* orthorhombic CuInO(PO4) [Pnma], neutral O monovacancy (V_{O}), site 4c at 0.43 0.25 0.38, O-rich: DFT-r2SCAN unrelaxed formation energy 4.19 eV, change of net moment 0.0 μB
* tetragonal YBiO2F2 [P-4m2], neutral Y monovacancy (V_{Y}), Y-rich: DFT-r2SCAN unrelaxed formation energy 14.56 eV, change of net moment 1 μB
* Ca2RuO4 [P21/c], neutral Ca vacancy, Ca-rich: DFT-r2SCAN unrelaxed formation energy 6.99 eV, change of net moment 2 μB
* G-phase Zr6Co16Ge7, neutral Co monovacancy (V_{Co}), site 32f at 0.12 0.12 0.12, Co-rich: DFT-r2SCAN unrelaxed formation energy 1.16 eV, change of net moment 1.4 μB
* hexagonal Al5C3N [P6_3mc], neutral N monovacancy (V_{N}), N-rich: DFT-r2SCAN unrelaxed formation energy 5.68 eV, change of net moment 1 μB
* antiperovskite Sc3InN [Pm-3m], neutral In vacancy, In-rich: DFT-r2SCAN unrelaxed formation energy 4.56 eV
* monoclinic C14H8Cu2N6O [C2/c], neutral H monovacancy (V_{H}), site 8f at 0.21 0.12 0.8, H-rich: r²SCAN+rVV10 unrelaxed formation energy 2.78 eV, change of net moment 1 μB
* CsCl-type strontium sulfide, neutral S monovacancy (V_{S}), S-rich: DFT-r2SCAN unrelaxed formation energy 5.07 eV
* lacunar spinel GaNb4S8, neutral Nb monovacancy (V_{Nb}), Nb-rich: DFT-r2SCAN unrelaxed formation energy 3.73 eV
* trigonal BaBiNbO6 [P-31c], neutral Nb monovacancy (V_{Nb}), Nb-rich: DFT-r2SCAN unrelaxed formation energy 18.17 eV